Simulation summary

* CaMg2MoN4 (Pmn21): r2SCAN spontaneous electric polarisation (P_s) 101 μC/cm², barrier height for polarisation switching, upper bound 125 meV/atom, polar double-well depth (upper bound) 125 meV/atom, intrinsic coercive field E_c (upper bound) 30.2 MV/cm, energy of the nonpolar reference structure relative to the polar phase 125 meV/atom